Calculations on Pd4S [P-421c] with DFT-r2SCAN yield a volume of the conventional unit cell of 149.0 Å³ and a number of formula units Z of 2.

With MS0, we obtain for InCd2AgSe4 [I-42m] a volume of the conventional unit cell (16 atoms) of 456.2 Å³.

With SevenNet-l3i5 (machine-learned potential), we obtain for Sb4Se2STe3 [C2/m] a volume of the conventional unit cell of 626.6 Å³ and a number of formula units Z of 2.

Calculations on RuOClF2 [P42/mnm] with r2SCAN+rVV10 yield a volume of the conventional unit cell (20 atoms) of 329.2 Å³ and a volume per atom of 16.46 Å³.

Calculations on AuLaSi2 [Cmcm] with DFT-r2SCAN yield a volume of the conventional unit cell of 326.7 Å³, a number of atoms in the cell of 16 and a volume per atom of 20.42 Å³.

Calculations on AuSc [P21/m] with DFT-r2SCAN yield a volume of the conventional unit cell of 79.60 Å³ and a number of formula units Z of 2.

With DFT-PBEsol, we obtain for CrNiF6 [R-3] a volume of the conventional unit cell (hexagonal axes, Z = 3) of 272.5 Å³.

With DFT (LDA), we obtain for fergusonite NbYO4 [C2/c] a volume of the conventional unit cell of 281.5 Å³ and a number of atoms in the cell of 24.

With DFT-r2SCAN, we obtain for InIrGd [P-62m] a volume of the conventional unit cell (Z = 3) of 194.0 Å³.

Calculations on Sn3SiGe4 [Cm] with DFT-HSE06 yield a volume of the conventional unit cell of 431.6 Å³ and a number of formula units Z of 2.

With r2SCAN+rVV10, we obtain for InMgAgSe3 [P-4] a volume of the conventional unit cell (24 atoms) of 648.2 Å³.

With r2SCAN+rVV10, we obtain for C3H3NO2S2 [P21/c] a volume of the conventional unit cell of 516.6 Å³, a number of atoms in the cell of 44 and a volume per atom of 11.74 Å³.

With PET-OMAD-S (machine-learned potential), we obtain for ZrTaHfSi6 [P2] a volume of the conventional unit cell (9 atoms) of 138.5 Å³.

Calculations on InNiO3 [P31c] with r2SCAN+U yield a volume of the conventional unit cell (20 atoms) of 220.4 Å³.

With PBE+U, we obtain for MnPdNa3O4 [Cmcm] a volume of the conventional unit cell (Z = 4) of 544.0 Å³ and a volume per atom of 15.11 Å³.

Calculations on AuAgNa8Br6 [Immm] with DFT-r2SCAN yield a volume of the conventional unit cell (32 atoms) of 851.7 Å³.